Calculated properties

orthorhombic Hf-Ti-Mn-Ir compound Hf$_2$Ti$_2$Mn$_3$Ir (Pmmm, orthorhombic) by SevenNet-0 (machine-learned potential) -> unit cell volume 120.3 Å³, number of atoms in the cell 8
monoclinic chromium palladium phosphide Cr$_3$PdP$_4$ (Pm, monoclinic) by r2SCAN -> unit cell volume (8 atoms) 112.0 Å³
tetragonal Na-Au compound Na$_2$Au (I4/mcm, tetragonal) by revPBE -> conventional cell volume 323.2 Å³, number of formula units Z 4
orthorhombic titanium tantalum germanide Ti$_2$TaGe$_6$ (C222, orthorhombic) by HSE03 -> unit cell volume (Z = 2) 283.4 Å³
rhombohedral Pu-Pt compound PuPt (R-3m, rhombohedral) by PBEsol (remark: not the ground state) -> cell volume V (hexagonal axes) 106.7 Å³, number of atoms in the cell 6, volume per atom 17.79 Å³
orthorhombic indium aluminum phosphide In$_5$AlP$_6$ (Immm, orthorhombic) by PET-OMat-S (machine-learned potential) -> unit cell volume 509.3 Å³, number of atoms in the cell 24
Y5P4O (I4) by r2SCAN -> cell volume V (Z = 2) 428.0 Å³, volume per atom 21.40 Å³
TaMnIrAl (F-43m) by r2SCAN+rVV10 -> volume of the conventional unit cell (Z = 4) 223.0 Å³, volume per atom 13.94 Å³
Ti3PN (Cmcm) by r2SCAN -> cell volume (Z = 4) 251.6 Å³
trigonal chromium titanium vanadium nitride CrTiVN$_3$ (P3m1, trigonal) by PET-OMat-S (machine-learned potential) -> volume of the conventional unit cell 108.3 Å³, number of formula units Z 2
tetragonal lead aluminum telluride PbAl$_2$Te$_4$ (I422, tetragonal) by r2SCAN+rVV10 -> unit cell volume (Z = 2) 448.3 Å³
monoclinic Ca-Mg compound Ca$_5$Mg (C2/m, monoclinic) by r2SCAN -> conventional cell volume (12 atoms) 471.6 Å³, volume per atom 39.30 Å³
MgLiCuSnSe4 (I-4) by PBEsol+D3(BJ) -> unit cell volume 373.9 Å³, number of formula units Z 2
rock-salt ZrC by MS2 -> conventional cell volume 103.6 Å³, number of atoms in the cell 8
orthorhombic potassium copper protactinium sulfide KCuPaS$_3$ (Cmcm, orthorhombic) by r2SCAN -> cell volume 585.6 Å³, number of atoms in the cell 24, volume per atom 24.40 Å³
orthorhombic sodium arsenide NaAs (P2$_1$2$_1$2$_1$, orthorhombic) by r2SCAN -> conventional cell volume (16 atoms) 385.9 Å³
hexagonal calcium copper phosphide CaCuP (P6$_3$/mmc, hexagonal) by PBEsol -> volume of the conventional unit cell 107.0 Å³, number of atoms in the cell 6
tetragonal nickel boride Ni$_2$B (I4/mcm, tetragonal) by revPBE+D3 -> volume of the unit cell 100.9 Å³, number of formula units Z 4
SrCa2As2 (P-3m1) by r2SCAN -> unit cell volume (5 atoms) 153.0 Å³
orthorhombic Zr-Mn-Cu compound Zr$_2$MnCu (Immm, orthorhombic) by r2SCAN -> unit cell volume 531.8 Å³, number of atoms in the cell 32
Ni3Cu (C2/m) by PET-OMat-S (machine-learned potential) -> volume of the conventional unit cell 87.85 Å³, number of formula units Z 2
tetragonal yttrium platinum phosphide YPt$_3$P (P4mm, tetragonal) by TM -> volume of the unit cell (Z = 1) 85.26 Å³, volume per atom 17.05 Å³
SrAg2 (P6/mmm) by PET-OMat-S (machine-learned potential) -> unit cell volume (3 atoms) 82.13 Å³
tetragonal iron platinum silicide Fe$_6$PtSi (P4/mmm, tetragonal) by PBE -> unit cell volume (8 atoms) 96.89 Å³